Simulation summary

| Formula | Space group | System | Functional | Remark | Result |
|---|---|---|---|---|---|
| VGa4O8 | C2/m, no. 12 | - | HSE06 | - | magnitude of the largest V magnetic moment within atomic spheres 0.81 μ_B |
| orthorhombic disilicon dinitride oxide | - | Li hopping between interstitial positions, q = +1 | CCSD(T) embedded in RPA+ | this method missed its lab check | E_m along [0 0 1] 0.18 eV |
| Li2TeCl6 | P-31m | - | r2SCAN shifted to the HSE06 gap + SOC | - | direct absorption onset at α = 1 μm⁻¹ 3.12 eV; computed onset–gap separation (E_onset − E_gap) 0.00 eV; direct absorption onset at α = 10 μm⁻¹ 3.36 eV; direct absorption coefficient at 589 nm 0.00 per μm; ideal PCE at 0.5 μm absorber thickness (direct transitions only) 3.2 % |
| ZrAuKTe2Se | P2_1/m, no. 11 | - | r2SCAN+rVV10 | - | V/N 29 Å^3/atom |
| InGaSb2 (100) [zincblende (110)] grown on CaF2 (110) | - | - | r2SCAN+rVV10 | - | work of separation per unit area 0.276 J m-2; shortest nearest-neighbour distance across the interface 2.18 Å; interfacial dipole shift 1.80 eV |
| (001) In4Pd surface | P4/nbm, no. 125 | 11.6-Å-thick slab | CHGNet 0.3.0 (machine-learned potential) | - | E_surf 0.1 J m-2 |
| Cs2CeCl6 | P-3m1 | electrons | HSE06 + SOC | The electrons are so heavy that they may hop rather than move in bands, which the calculation assumes | S (600 K, doping 1e+18 cm⁻³) -863 μV K⁻¹; S (600 K, doping 1e+19 cm⁻³) -664 μV K⁻¹; S (600 K, doping 1e+20 cm⁻³) -466 μV K⁻¹; S (600 K, doping 1e+21 cm⁻³) -264 μV K⁻¹ |
| Ga3AlO6 | R3, no. 146 | under biaxial strain of +2% in the (0001) plane | r²SCAN | - | hole effective mass m_h* harmonically averaged over directions 1.641 m_e; strain energy 11.60 meV per atom; mean in-plane stress σ_∥ (positive = tensile) 9.818 GPa |
| Cu3CaS3 | R-3, no. 148 | - | HSE06 | - | computed energy gap 0.0 eV |
| amorphous Hf59Ti31Si10 oxide | - | - | r2SCAN+rVV10 | a learned potential made the glass | high-frequency dielectric constant ε_∞ 4.42; static dielectric constant ε_0 19.3 |
| tetragonal MoO2 (100) grown on cubic HfO2 (110) | - | - | r2SCAN+rVV10 | - | shortest nearest-neighbour distance across the interface 1.83 Å; interfacial dipole shift 2.54 eV |
| AlPt2Sr2 | Immm, no. 71 | - | SCAN | doubtful: it includes the strain energy of another functional's geometry | ΔH_f -1.1 eV/atom |
| MnPdLaGe2 | I-4m2, no. 119 | under 5 GPa | MACE-MPA-0 (machine-learned potential) | - | V/N 19 Å^3/atom |
| ceria (CeO2) | - | Mo interstitial | r2SCAN with HSE06 band edges | further charges may be stable | (+6/+4) level relative to the valence band maximum 1.14 eV; (+6/+4) level's depth below the conduction band minimum 2.38 eV; (+4/+3) level relative to the valence band maximum 1.73 eV; (+4/+3) level's depth below the conduction band minimum 1.78 eV; (+3/+2) level relative to the valence band maximum 1.75 eV; (+3/+2) level's depth below the conduction band minimum 1.77 eV |
| UMn2Na3Te6 | C2/m, no. 12 | - | r2SCAN+rVV10 | - | ΔH_f -0.9 eV/atom |
| Rb5HCl4 | Immm, no. 71 | - | r2SCAN+rVV10 | - | energy above hull (E_hull) 13 meV per atom; cohesive energy E_c 3.04 eV/atom; mass density 2.81 g/cc |